DFT results

## CuPt-type AsGa₂Sb
r2SCAN+rVV10 results
magnetic moment: 0.00 μB per formula unit

## Mn₃Sb₂ (P4̄m2, No. 115)
DFT (r2SCAN) results
magnetic moment: 5.0 μB per formula unit

## SrMgGe (Pnma)
r2SCANh results
magnetic moment: 0.00 μB per formula unit

## Ir₂MnSn₄ (R3̄m, No. 166)
PBEsol+SOC results
remark: not the ground state
magnetic moment: 3.37 μB per formula unit

## MnPtSb (F4̄3m, No. 216)
DFT-PBE results
magnetic moment: 4.05 μB per formula unit

## Ni₂O₈Te₃ (C2/c, No. 15)
r2SCAN+U results
magnetic moment: 0.00 μB per formula unit

## Hf₂NNbO₅ (Cc, No. 9)
hybrid DFT (HSE06) results
magnetic moment: 0.00 μB per formula unit

## Br₆Pb₅S₂ (C2/m, No. 12)
r2SCAN+rVV10 results
magnetic moment: 0.00 μB per formula unit